VPd14Al (space group P4/mmm) | r2SCAN meta-GGA | unit cell volume: 235.2 Å³ | number of formula units Z: 1 | volume per atom: 14.70 Å³